With HSE, we obtain for Ta2RhAl3 (P63/mmc) a softest optical mode frequency at q = 0 (negative if unstable) of 75.71 cm-1.

With r²SCAN, we obtain for CuMgCsSe2 (No. 67) (remark: doubtful: two programs disagree under PBEsol) a softest optical mode frequency at q = 0 (negative if unstable) of -40.31 cm-1.

Calculations on Pd2AuMg (No. 123) with GGA-PBEsol yield a softest optical mode frequency at q = 0 (negative if unstable) of 111.4 cm-1.

Measurements on unstrained ZnS (cubic, F-43m) find a thermal conductivity of 0.27 W/(cm K) (300 K). Measurements on unstrained ZnS (phase not stated) find a thermal conductivity of 27 W/(m K) (grade ZnS(m)). Measurements on unstrained ZnS (wurtzite, P63mc) find a thermal conductivity of 27 W/(m K) (in the basal plane). With GGA-PBEsol, we obtain for 4H-ZnS (No. 186) (+2.4% uniaxial strain along [11-20]) a softest optical mode frequency at q = 0 (negative if unstable) of 54.59 cm-1, a mean κ_lat (T = 300 K) of 30.45 W m-1 K-1, a κL perpendicular to c at 300 K of 30.95 W m-1 K-1, a c-axis lattice thermal conductivity at 300 K of 29.43 W m-1 K-1 and an isotopically pure lattice thermal conductivity κ_pure at 300 K, averaged over x, y and z of 33.61 W m-1 K-1.

With SOGGA, we obtain for GaCu2Mg (No. 123) a softest optical mode frequency at q = 0 (negative if unstable) of 94.16 cm-1.

Calculations on Y2LuN3 (No. 44) with GGA-PBEsol yield a softest optical mode frequency at q = 0 (negative if unstable) of 115.2 cm-1, an average ε∞ of 6.678 and a long-wavelength refractive index n∞ averaged over polarisation directions of 2.584.

With PET-OMat-S+D3(BJ) (machine-learned potential), we obtain for perfluoronaphthalene (C10F8) (at 1.5 GPa) a softest optical mode frequency at q = 0 (negative if unstable) of -35.87 cm-1.

With MACE-MPA-0 (machine-learned potential), we obtain for HfCu2As2 (No. 164) a softest optical mode frequency at q = 0 (negative if unstable) of 74.39 cm-1.

Calculations on Al2Ga2N3As (No. 35) (on the lattice of Ga2Al2N3P) with HSE yield a softest optical mode frequency at q = 0 (negative if unstable) of 142.0 cm-1.

With PET-OMat-S (machine-learned potential), we obtain for Al2U (No. 227) (+0.8% uniaxial strain along [001]) a softest optical mode frequency at q = 0 (negative if unstable) of 52.98 cm-1.

Calculations on A15 V3Sb with GGA-PBEsol yield a softest optical mode frequency at q = 0 (negative if unstable) of 110.5 cm-1.

With GGA-PBEsol, we obtain for a free-standing 2D crystal of TaS2 a softest optical mode frequency at q = 0 (negative if unstable) of 227.1 cm-1.